DFT results

MACE-MPA-0 (machine-learned potential) run on A-type Y2O3 (P-3m1) finished: volume of the unit cell (5 atoms) = 69.32 Å³
PBEsol run on LiNiPO4 (Pnma) finished: volume of the unit cell (Z = 4) = 270.2 Å³
r²SCAN run on TaCoIr (Pmmm) finished: volume of the unit cell = 168.0 Å³, number of atoms in the cell = 12
PBE run on Au3Ag3Sn2 (P-6m2) finished: volume of the unit cell (8 atoms) = 158.9 Å³, volume per atom = 19.86 Å³
r2SCAN+D3(BJ) run on HfMoTiN3 (P-3m1) finished: volume of the unit cell = 123.6 Å³, number of atoms in the cell = 12
rSCAN run on zinc-blende SnGe finished: volume of the unit cell (8 atoms) = 231.0 Å³
MACE-MPA-0 (machine-learned potential) run on Mn3STe2 (P3m1) finished: volume of the unit cell (12 atoms) = 354.6 Å³, volume per atom = 29.55 Å³
r²SCAN run on ThRu3 (Cmcm) finished: volume of the unit cell (Z = 4) = 290.2 Å³
r²SCAN run on AgZnVO4 (I-4) finished: volume of the unit cell = 213.3 Å³, number of formula units Z = 2
PBEsol run on scandium orthoaluminate (Pmn21) finished: volume of the unit cell (10 atoms) = 163.1 Å³
PBEsol run on LaLuB6C6 (R3m) finished: volume of the unit cell (hexagonal axes) = 401.8 Å³, number of formula units Z = 3, volume per atom = 9.566 Å³
r²SCAN run on MgRu3 (P-3m1) finished: volume of the unit cell = 116.5 Å³, number of formula units Z = 2
r2SCAN+rVV10 run on β-sodium tetrathioantimonate finished: volume of the unit cell (Z = 2) = 360.0 Å³
PET-OMat-S (machine-learned potential) run on Zn4SSe2Te (P3m1) finished: volume of the unit cell = 193.6 Å³, number of formula units Z = 1, volume per atom = 24.20 Å³
r2SCAN+D3(BJ) run on C18H10F2N2O4 (P-1) finished: volume of the unit cell (Z = 1) = 355.6 Å³
PBE run on FeB-type hafnium monoboride finished: volume of the unit cell (8 atoms) = 104.2 Å³, volume per atom = 13.03 Å³
r²SCAN run on CdZn2S3 (C2221) finished: volume of the unit cell (Z = 4) = 511.7 Å³, volume per atom = 21.32 Å³
r2SCAN+rVV10 run on Fr2AgAmI6 (Fm-3m) finished: volume of the unit cell (40 atoms) = 1759 Å³
MACE-MPA-0 (machine-learned potential) run on cobalt digermanide (Cmce) finished: volume of the unit cell = 350.3 Å³, number of formula units Z = 8, volume per atom = 14.60 Å³
PET-OMAD-S (machine-learned potential) run on CaAl2La (Fm-3m) finished: volume of the unit cell (16 atoms) = 402.5 Å³, volume per atom = 25.16 Å³
r²SCAN run on Y2Mg4C3Se (P-1) finished: volume of the unit cell (Z = 8) = 1512 Å³
r²SCAN run on K5RbAu4BrCl (Imm2) finished: volume of the unit cell = 736.5 Å³, number of atoms in the cell = 24
PBEsol run on Bi2Sb2P3Br3 (Cm) finished: volume of the unit cell (20 atoms) = 579.0 Å³
PET-OMAD-S (machine-learned potential) run on HfTaNbC3 (Imm2) finished: volume of the unit cell = 136.0 Å³, number of formula units Z = 2, volume per atom = 11.34 Å³
r²SCAN run on Zr4Os8Si3B (Pm-3m) finished: volume of the unit cell = 237.3 Å³, number of formula units Z = 1
PET-MAD-S 1.6 (machine-learned potential) run on Hg4ZnSe5 (I-4m2) finished: volume of the unit cell = 564.6 Å³, number of atoms in the cell = 20
r²SCAN run on Mg2HfIn (P4/mmm) finished: volume of the unit cell = 84.09 Å³, number of formula units Z = 1, volume per atom = 21.02 Å³
PBE run on Ca3Hf3Al2C2 (P-4m2) finished: volume of the unit cell = 205.6 Å³, number of formula units Z = 1
PBEsol run on stannite copper cadmium germanium sulfide finished: volume of the unit cell (16 atoms) = 309.5 Å³
r²SCAN run on MoFe31Pd32 (I4/mmm) finished: volume of the unit cell = 1760 Å³, number of atoms in the cell = 128
r²SCAN run on LaGd(PO4)2 (I-4m2) finished: volume of the unit cell = 314.6 Å³, number of formula units Z = 2, volume per atom = 13.11 Å³
LDA run on NbIrPb (F-43m) finished: volume of the unit cell = 242.5 Å³, number of atoms in the cell = 12, volume per atom = 20.21 Å³